Simulation summary

Ba3B2O6 in R-3c, No. 167 by r²SCAN → volume of the unit cell (hexagonal axes, 66 atoms) 1061 Å³
Cu5Se3 in P-3m1, No. 164 by r2SCAN+rVV10 → unit cell volume 548.2 Å³, number of formula units Z 4, volume per atom 17.13 Å³